Simulation summary

compound; symmetry; functional; reflectance at 450 nm [%]; reflectance at 550 nm [%]; reflectance at 633 nm [%]; reflectance at 650 nm [%]
BaTiSeS₂; C222₁; r2SCAN; 29; 32; 32; 32
Ca2Rh4IrB4; Fmmm; r2SCAN; 44; 47; 55; 55
LaScRuSi₂; I-4m2; r2SCAN; 48; 51; 53; 53
SrSbSe₂F; P4/nmm; r2SCAN+rVV10; 48; 49; 46; 46
Ag₇Au₃Sb; P3m1; r2SCAN; 58; 67; 76; 77
NbV₂Co₉; P4/mmm; r2SCAN; 67; 65; 67; 67
CaLa₂GaO; P4/mmm; r2SCAN; 48; 52; 56; 56
ScPdZn₂; Cmcm; r2SCAN; 55; 59; 57; 59
Hf2NbC2; C2/c; r2SCAN; 42; 42; 47; 47
Ba2Cu2In; Cmmm; r2SCAN; 51; 51; 52; 53
Sr2Mg3AgSn4; P-4m2; r2SCAN; 56; 43; 41; 42
MgHfCuIn; P4mm; r2SCAN; 56; 52; 52; 52
CaGa₂; P6₃/mmc; r2SCAN; 66; 71; 67; 66
Zr₅FePt₂; Pbam; r2SCAN; 50; 53; 54; 55
SrLaAl₄; F-43m; r2SCAN; 56; 63; 60; 62
Ca2PtGa10; I4/mmm; r2SCAN; 61; 60; 56; 55
CaAgAuGa₂; Imm2; r2SCAN; 60; 67; 63; 62
TiMnSi; P-62m; r2SCAN; 48; 48; 56; 57
SrCu₆Sb₄; P-6; r2SCAN; 51; 55; 56; 56
Ag₅In; Amm2; r2SCAN; 79; 82; 83; 84
Y2Pd3Al; P63/mmc; r2SCAN; 56; 59; 60; 59
AgPdSe₄; P2/m; r2SCAN; 52; 55; 54; 54
MgTi5N6; C2/m; r2SCAN; 15; 28; 69; 73
La₂Mg₃Sn₄; Cmce; r2SCAN; 53; 55; 56; 56
Cu₂Ga; P-62m; r2SCAN; 61; 54; 60; 62
CrFe2Zn; Cmm2; r2SCAN; 55; 59; 59; 60
Ba3Mg4Ga4; Immm; r2SCAN; 63; 56; 57; 56
MgPd₆Sb₂; C2/m; r2SCAN; 45; 48; 56; 58
ZrVP; P4/nmm; r2SCAN; 54; 56; 55; 56
Ni₂RhPt₃; P4/mmm; r2SCAN; 66; 70; 73; 73
TiWIr6; P-6m2; r2SCAN; 63; 59; 57; 57
SrLa₂MgRh; P4/mmm; r2SCAN; 46; 57; 55; 56